Compound, Symmetry, Case, Functional, Result
Er5Sb3, P63/mcm, -, r2SCAN+rVV10, percent change of axes for 1 percent of volume (a) 0.29; percent change of axes for 1 percent of volume (c) 0.42
Cu2Nb, No. 194, "neutral Cu vacancy (V_Cu) (site 1 of 2), 36-atom simulation cell", LDA, density of states within about 0.4 eV of the Fermi level 1.097 states/eV per atom